formula; space group; functional; result
C3 Sc2 Zr4; C2/m; HSE; "unit-cell volume 309.8 Å³; number of formula units Z 2; volume per atom 17.21 Å³"
In2AlN2P; Cm; GGA-PBEsol; "unit-cell volume (24 atoms) 402.2 Å³; volume per atom 16.76 Å³"
I3 S2 Sb1 Sn2; Cmc2₁; rev-vdW-DF2; "unit-cell volume 1022 Å³; number of formula units Z 4; volume per atom 31.94 Å³"
Fe2TaSi; Fm-3m; r²SCAN+rVV10; unit-cell volume (Z = 4) 197.0 Å³
O6 Rb1 W2; Fd3̄m; r²SCAN; unit-cell volume (Z = 8) 1093 Å³
CaFe3Tc4O12; Im-3; r²SCAN; "unit-cell volume 434.8 Å³; number of formula units Z 2"
NbIr2Co; Ama2; PET-OMat-S (machine-learned potential); "unit-cell volume 228.9 Å³; number of formula units Z 4"
post-perovskite aluminum oxide; -; r²SCAN; "unit-cell volume 163.4 Å³; number of atoms in the cell 20; volume per atom 8.170 Å³"
As4 Mo1 Nb1; Cm; r²SCAN; unit-cell volume (Z = 2) 211.3 Å³
C2 Mo1 Ta1; P2; GGA-PBEsol; "unit-cell volume 42.88 Å³; number of formula units Z 1; volume per atom 10.72 Å³"
K1 Se4 Zr2; Cmcm; r²SCAN+rVV10; "unit-cell volume 822.6 Å³; number of atoms in the cell 28"
Bi2 Hf1 S2 Zr1; Imm2; HSE; "unit-cell volume 279.4 Å³; number of atoms in the cell 12; volume per atom 23.28 Å³"
Fe7 N2 Tl1; P4/mmm; WC; "unit-cell volume (Z = 1) 108.5 Å³; volume per atom 10.85 Å³"
Cs2 F4 O2 Os1; C2/m; OFR2; unit-cell volume (Z = 2) 326.3 Å³
Mo5 V3; Im3̄m; TM; "unit-cell volume 234.4 Å³; number of atoms in the cell 16"
Al2 Pd9 Sn1; P3̄m1; PET-OMAD-S (machine-learned potential); unit-cell volume (12 atoms) 176.5 Å³
Ag1 Ca1 Sn3; Cm; r²SCAN; "unit-cell volume 273.6 Å³; number of atoms in the cell 10"
Ga4AsP3; P-43m; GGA-PBE; "unit-cell volume 172.2 Å³; number of formula units Z 1"
Sn4S7Te; R3m; vdW-DF3-opt1; "unit-cell volume (hexagonal axes) 879.4 Å³; number of formula units Z 3"
Ca1 Hf3 S6; C2/m; GGA-PBEsol; "unit-cell volume (20 atoms) 434.8 Å³; volume per atom 21.74 Å³"
ZnSnO₃ (zinc metastannate); R32; GGA-PBE; "unit-cell volume (hexagonal axes) 357.0 Å³; number of atoms in the cell 30; volume per atom 11.90 Å³"
Co2 Cu1 Ni1 Pt2; I4/mmm; EAM (force field); "unit-cell volume 291.5 Å³; number of formula units Z 4; volume per atom 12.14 Å³"
Ag3 Al4 Ga1; R3̄m; r²SCAN; "unit-cell volume (hexagonal axes) 397.0 Å³; number of formula units Z 3"
Fe2Ni; I4/mmm; r²SCAN; "unit-cell volume 69.42 Å³; number of formula units Z 2"